First-principles data

Calculations on Zr$_{8}$Pb$_{3}$Ca$_{5}$O$_{24}$ (space group Pmc2$_{1}$, #26) (element: Pb) with a learned potential, harmonic, on a structure that the potential relaxed and DFT didn't yield a lowest zone-center optical phonon frequency (MLIP, imaginary shown as negative) of 32 cm^-1, a highest Γ-point phonon frequency without LO-TO splitting (machine-learning potential) of 799 cm^-1, a lowest phonon frequency at cell-doubling wavevectors from a machine-learning potential (negative if imaginary) of 19 cm^-1, a largest imaginary phonon frequency from a machine-learning potential (given as negative, 0 if none) of 0 cm^-1, a highest phonon wavenumber calculated with a machine-learning force field of 821 cm^-1 and a MLIP-predicted mean phonon wavenumber of 314 cm^-1. With a learned potential, harmonic, on a structure that the potential relaxed and DFT didn't, we obtain for Sn$_{2}$Cd$_{2}$Ag$_{4}$Nb$_{5}$Li$_{7}$ (space group P4/mmm, #123) a lowest zone-center optical phonon frequency (MLIP, imaginary shown as negative) of 23 cm^-1, a highest Γ-point phonon frequency without LO-TO splitting (machine-learning potential) of 372 cm^-1, a lowest phonon frequency at cell-doubling wavevectors from a machine-learning potential (negative if imaginary) of -28 cm^-1, a largest imaginary phonon frequency from a machine-learning potential (given as negative, 0 if none) of -28 cm^-1 and a highest phonon wavenumber calculated with a machine-learning force field of 387 cm^-1.